First-principles data

Task: estimate the GGA-PBEsol result for Ce4TeSe3Cl4 (I4mm).
Answer: volume of the conventional unit cell (Z = 2) 577.2 Å³

Task: estimate the GGA-PBEsol result for half-Heusler ErPtBi.
Answer: volume of the conventional unit cell 294.6 Å³ and number of atoms in the cell 12